Simulation summary

Boltzmann equation in r2SCAN+rVV10 gives ordered Mg0.5Zn0.5Te (space group P-4m2) a share of the lattice thermal conductivity that is tunnelling between modes at 300 K by the Boltzmann equation in r2SCAN of 0.38 %, a ratio of the best direction's lattice thermal conductivity to the worst's at 300 K by the Boltzmann equation in r2SCAN of 1.17, a lattice thermal conductivity in its worst direction at 300 K by the Boltzmann equation in r2SCAN of 10.64 W/(m K), a mean width of the phonons, as a share of their frequency, at 300 K by the Boltzmann equation in r2SCAN of 0.93 % and a mean lattice thermal conductivity in r2SCAN with dispersion forces at 300 K of 11.8 W/(m K).
Boltzmann equation in r2SCAN gives MgZn2S3 (space group Cmc21) a share of the lattice thermal conductivity that is tunnelling between modes at 300 K by the Boltzmann equation in r2SCAN of 0.90 %, a ratio of the best direction's lattice thermal conductivity to the worst's at 300 K by the Boltzmann equation in r2SCAN of 1.16, a lattice thermal conductivity in r2SCAN at 300 K in the worst direction of 14.5 W/(m K), a mean width of the phonons, as a share of their frequency, at 300 K by the Boltzmann equation in r2SCAN of 1.33 % and a mean lattice thermal conductivity at 300 K by the Boltzmann equation in r2SCAN of 15.59 W/(m K).
Boltzmann equation in r2SCAN predicts that open-framework elemental silicon (Si24) has a share of the lattice thermal conductivity that is tunnelling between modes at 300 K by the Boltzmann equation in r2SCAN of 0.22 %, a ratio of the lattice thermal conductivity in r2SCAN at 300 K in the best direction to that in the worst of 2.58, a lattice thermal conductivity in r2SCAN at 300 K in the worst direction of 35.68 W/(m K), a mean width of the phonons, as a share of their frequency, in r2SCAN at 300 K of 0.3 % and a mean lattice thermal conductivity at 300 K by the Boltzmann equation in r2SCAN of 64.36 W/(m K). As measured, Si (diamond cubic, Fd-3m) has a thermal conductivity of 150 W/(m K) (300 K).
Boltzmann equation in r2SCAN predicts that ordered ZnTe0.5S0.5 (space group Cm) has a share of the lattice thermal conductivity that is tunnelling between modes at 300 K by the Boltzmann equation in r2SCAN of 0.82 %, a ratio of the best direction's lattice thermal conductivity to the worst's at 300 K by the Boltzmann equation in r2SCAN of 1.27, a lattice thermal conductivity in its worst direction at 300 K by the Boltzmann equation in r2SCAN of 9.64 W/(m K), a mean width of the phonons, as a share of their frequency, at 300 K by the Boltzmann equation in r2SCAN of 1.67 % and a mean lattice thermal conductivity at 300 K by the Boltzmann equation in r2SCAN of 10.90 W/(m K).